Task: estimate the r²SCAN result for Sc8C3NSe3 in R-3m.
Answer: permittivity at 633 nm (ε1) 9.9 and permittivity at 633 nm (ε2) 7.7

Task: estimate the r²SCAN+U result for V2O5 in P4/n.
Answer: shear modulus 31 GPa and Young's modulus 70 GPa